Zn4HgTe5 (R3m, #160) by PBEsol0+SOC → unit cell volume (hexagonal axes) 869.7 Å³, number of atoms in the cell 30
InAl3SbAs3 (P3m1, #156) by PBEsol → unit cell volume 204.9 Å³, number of formula units Z 1
Zr2TcIr (Fm-3m, #225) by r2SCAN → unit cell volume 281.8 Å³, number of atoms in the cell 16
SrPtSn3 (Fmm2, #42) by PBEsol → unit cell volume (20 atoms) 515.8 Å³, volume per atom 25.79 Å³